First-principles data

- 1T-SnSe2 in P-3m1, sheet, 3 layers: MACE-MPA-0+D3(BJ) (machine-learned potential) cleavage energy E_cl 0.39 J/m²
- monoclinic HfSn2SSe5 in Cm, #8, freestanding sheet, number of layers: 2: PET-OMat-S+D3(BJ) (machine-learned potential) cleavage energy E_cl 0.37 J/m²
- monoclinic NbS2Cl2 in C2/m, #12, freestanding sheet, number of layers: 2: PBE+D3(BJ) cleavage energy E_cl 0.29 J/m²
- alpha-tin monoxide in P4/nmm, #129, freestanding sheet, number of layers: 3: PBE+D3(BJ) cleavage energy E_cl 0.58 J/m²
- rhombohedral Bi2Se3 in R-3m, sheet, 1 layer: PBE+D3(BJ) cleavage energy E_cl 0.40 J/m²
- monoclinic yttrium chloride (YCl3) in C2/m, #12, freestanding sheet, number of layers: 2: PBE+D3(BJ) cleavage energy E_cl 0.16 J/m²
- trigonal MoSSe in P-3m1, #164, freestanding sheet, number of layers: 3: PBE+D3(BJ) cleavage energy E_cl 0.57 J/m²
- BiSbSeTe2 in R3m, sheet, 3 layers: PET-OMAD-S+D3(BJ) (machine-learned potential) cleavage energy E_cl 0.78 J/m²
- rhombohedral ScSbSe2Te in R3m, #160, freestanding sheet, number of layers: 2: rev-vdW-DF2 cleavage energy E_cl 0.63 J/m²
- HfZrSe2Te2 in Pm, sheet, 1 layer: PBE+D3(BJ) cleavage energy E_cl 0.47 J/m²
- rhombohedral GeSb2STe3 in R3m, #160, freestanding sheet, number of layers: 2: LDA cleavage energy E_cl 0.45 J/m²
- monoclinic Ge2SSe in P2_1/m, #11, freestanding sheet, number of layers: 3: LDA cleavage energy E_cl 0.51 J/m²